DFT results

At the MS2 level, α-titanium (space group P6_3/mmc) shows a volume of the conventional unit cell of 34.42 Å³ and a number of atoms in the cell of 2.